DFT results

[HSE06] amorphous Se-As-Ge-Ga (24 at.% As, 11.5 at.% Ge and 10 at.% Ga, balance Se) (remark: a learned potential made the glass): computed band gap excluding tail states = 2.19 eV
[HSE06] amorphous S-Ge-Te-As (25 at.% Ge, 13.2 at.% Te and 9 at.% As, balance S) (remark: a learned potential made the glass): computed band gap excluding tail states = 2.34 eV